r2SCAN+U gives rhombohedral BaSr7MnTi7O24 [R3m] an energy above hull (E_hull) of 9 meV atom⁻¹ and a density ρ of 5.30 g cm⁻³.